| compound | symmetry | method | cell volume V (16 atoms) [Å³] | volume per atom [Å³] |
|---|---|---|---|---|
| orthorhombic MgGaNO | Pca2₁ | DFT (PBEsol) | 188.3 | 11.77 |